DFT results

* C3Ir2NPb4Pt2 (Fmmm, #69): HSE06 theoretical band gap 0.0 eV
* Mg5Pd4Al (P4/mmm): r2SCAN resistivity times mean free path along worst axis 16.3 ×10⁻¹⁶ Ω m²
* NaBS2 (sodium metathioborate) (R-3c, #167): r2SCAN field gradient Vzz (Na) 0.29 ×10²¹ V/m², field gradient's asymmetry (Na) 0.03, quadrupole coupling size (Na) 0.726 MHz, highest NQR line (Na) 0.363 MHz, field gradient Vzz (B) 2.37 ×10²¹ V/m², field gradient's asymmetry (B) 0.41
* AgAlBe2Te4 (I-4, #82), bands: hse06, direction: fastest, kelvin: 300, field: 100, length: 50: ensemble Monte Carlo (on r²SCAN's valleys corrected by HSE06) electron mobility along the field by Monte Carlo 470 cm²/(V s)
* MgS2Zn (Cm, #8): r2SCAN (remark: signs depend on the cell's orientation) Pockels coefficient (r21) -0.48 pm/V, Pockels coefficient (r13) 0.48 pm/V, Pockels coefficient (r62) -0.46 pm/V, Pockels coefficient (r51) 0.29 pm/V, Pockels coefficient (r11) 0.29 pm/V, Pockels coefficient (r33) -0.18 pm/V
* Y4SiSe3 (Pm-3m): r2SCAN nearest neighbours (Y–Se) 2.89 Å, nearest neighbours (Y–Si) 2.89 Å
* AlTe (aluminum monotelluride) (R3m, #160): r²SCAN+rVV10 volume 31 Å³/atom
* Sr2InO3F (P4/nmm): r2SCAN gap slope with pressure 38.4 meV/GPa, theoretical gap slope with log volume -3.91 eV, theoretical least direct gap slope with log volume -6.49 eV, hydrostatic bulk modulus 102 GPa
* CsH2N (Cm, #8): PBEsol volume 18 Å³/atom
* As in place of Si at the interface of SiO2 on Si(001), rough model, 1.69×10¹⁴ per cm²: HSE06 (remark: another sort of site lies lower; a nearly equal site gives another shift; energies inside the oxide are probably several eV too high; an idealized interface; this method failed its lab check) energy relative to the main interface site (in place of Si, in the interior of Si) 0.00 eV, energy relative to the main interface site (in place of Si, in the third atomic layer of Si) 0.00 eV, energy relative to the main interface site (in place of Si, in the second atomic layer of Si) 0.02 eV, energy relative to the main interface site (in place of O, in the interface) -0.26 eV, energy relative to the main interface site (in place of Si, in the interior of SiO2) 6.38 eV
* MgPt2Zn (P4/mmm, #123): r2SCAN plasma frequency 7.21 eV, rms Fermi velocity 11.5 ×10⁵ m/s, resistivity times mean free path 11.6 ×10⁻¹⁶ Ω m², lowest plasma frequency 6.87 eV, highest plasma frequency 7.86 eV, resistivity times mean free path along best axis 9.77 ×10⁻¹⁶ Ω m²
* (100) titanite-type CaO5Si2 surface, O termination above O and CaSi2O, from the bulk band edges: HSE06 surface ionization energy 7.8 eV